First-principles data

rocksalt ScP [Fm-3m] by PBEsol → unit cell volume (Z = 4) 144.6 Å³
MoLi2OF5 [Cm] by HSE06 → unit cell volume 194.5 Å³, number of formula units Z 2